Simulation summary

orthorhombic BrF₅ (space group Cmc2₁) by rev-vdW-DF2 (remark: doubtful: two programs disagree under rev-vdW-DF2) => cell volume V (24 atoms) 373.6 Å³
NiSiAs (space group F-43m) by DFT-LDA => unit-cell volume (Z = 4) 175.0 Å³